We ran r²SCAN+rVV10 on C12H8Cl4N2 (C2/c) and found that its conduction-band density-of-states effective mass is 8.2 m₀, its effective density of states at the conduction band edge at 300 K is 5.9e+20 per cm³, its energy separation between the two lowest conduction bands is 0.00 eV, its mh is 1.8 m₀, its mh* (DOS) is 3.4 m₀ and its effective density of states in the valence band at 300 K is 1.6e+20 per cm³. When NaGdPdO3 (C2/m) is calculated with r2SCAN, the electron mass parallel to the b-axis is 0.18 m₀ and the electron effective mass at 6° from the a axis is 27 m₀.